{"compound": "Ag3PO4", "space_group": "P-3m1", "method": "DFT-PBEsol", "volume of the unit cell (16 atoms) [Å³]": 216.3}
{"compound": "Ge1 O8 Si2 Ti1", "space_group": "Immm", "method": "DFT-r2SCAN", "unit-cell volume (Z = 2) [Å³]": 212.2}
{"compound": "CaV2(PO4)2", "space_group": "C2/c", "method": "r2SCAN+U", "unit cell volume [Å³]": 1277, "number of atoms in the cell": 104}
{"compound": "Cu1 Ni1", "space_group": "Pm-3m", "method": "PET-OMat-S (machine-learned potential)", "conventional cell volume (2 atoms) [Å³]": 22.48, "volume per atom [Å³]": 11.24}